Calculated properties

Calculations on BiInTe3 (R3m) with derived from perturbation theory for the dielectric response (r2SCAN) yield a largest principal refractive index of 4.53 and a mean Born charge of Bi of 4.77 e.
Calculations on Cl2 N1 Ta1 (#44) with derived from perturbation theory for the dielectric response (r2SCAN) yield a largest principal refractive index of 2.97 and a largest principal Born charge of Ta of 6.41 e.
With derived from perturbation theory for the dielectric response (r2SCAN), we obtain for I4 O1 Ta1 Tl1 (#12) a largest principal refractive index of 2.90 and a largest principal Born charge of Ta of 9.85 e.
With derived from perturbation theory for the dielectric response (r2SCAN), we obtain for Ge1 Pd1 S1 (#198) a largest principal refractive index of 5.01 and a mean Born charge of Pd of -2.00 e.